{"compound": "hexagonal molybdenum diboride", "space_group": "#194", "method": "r²SCAN", "cell volume (6 atoms) [Å³]": 57.26, "volume per atom [Å³]": 9.543}
{"compound": "trigonal Rb2Pb2AsBi", "space_group": "#156", "method": "vdW-DF", "cell volume [Å³]": 254.9, "number of atoms in the cell": 6}
{"compound": "Ba2PdPt4Ga3", "space_group": "P-4m2", "method": "r²SCAN", "cell volume [Å³]": 208.8, "number of atoms in the cell": 10, "volume per atom [Å³]": 20.88}
{"compound": "orthorhombic AlGa3Sc3", "space_group": "#63", "method": "r²SCAN", "cell volume (Z = 4) [Å³]": 535.4, "volume per atom [Å³]": 19.12}